Simulation summary

NaFe(PO4)F (Pbcn); r2SCAN+U; volume of the conventional unit cell: 818.6 Å³; number of atoms in the cell: 64
PbZnSe2 (I-42d); DFT-PBEsol; volume of the conventional unit cell: 408.7 Å³; number of formula units Z: 4; volume per atom: 25.54 Å³
Ge(SeO3)2 (P21/c); DFT-PBE; volume of the conventional unit cell: 267.7 Å³; number of atoms in the cell: 18
InGe (F-43m); DFT-PBEsol; volume of the conventional unit cell (Z = 4): 228.9 Å³
Ag6Ga4Al2Se9S3 (P1); PET-OMat-S+D3(BJ) (machine-learned potential); volume of the conventional unit cell: 561.0 Å³; number of atoms in the cell: 24
InPS2Se2 (P1); DFT (LDA); volume of the conventional unit cell (6 atoms): 146.2 Å³; volume per atom: 24.37 Å³
Ba2LaTaS6 (R-3); r2SCAN+D3(BJ); volume of the conventional unit cell (hexagonal axes, 30 atoms): 803.8 Å³
CSn2 (Imma); PET-OMAD-S (machine-learned potential); volume of the conventional unit cell (Z = 4): 243.6 Å³
Mn4Fe6O12Se (I-43m); r2SCAN+U; volume of the conventional unit cell (46 atoms): 720.8 Å³
YCuZnAl2 (I4mm); PET-OMat-S (machine-learned potential); volume of the conventional unit cell: 179.7 Å³; number of atoms in the cell: 10; volume per atom: 17.97 Å³
In2Sn4Bi (Cmmm); DFT (r2SCAN); volume of the conventional unit cell: 398.4 Å³; number of formula units Z: 2
kappa-Zr9Mo4B; DFT (r2SCAN); volume of the conventional unit cell (28 atoms): 553.3 Å³